1. InAsS4 in I-4, electrons: HSE06 + SOC highest power factor over relaxation time (300 K) 3.6 ×10¹⁰ W/(m K² s), highest power factor over relaxation time (600 K) 10 ×10¹⁰ W/(m K² s), highest power factor over relaxation time (900 K) 20 ×10¹⁰ W/(m K² s)
2. gallium aluminum arsenide GaAlAs<sub>2</sub> in P3m1, +1.5% biaxial strain in the (0001) plane, other dimensions held: LDA calculated smallest direct gap 0.525 eV